lithium ditungstate (space group P-1) by HSE06 -> high-frequency dielectric constant ε∞ 3.29, wavenumber of the lowest optical phonon at the Γ point 69 cm-1, top of the phonon spectrum at Γ with the LO–TO correction applied 1030 cm-1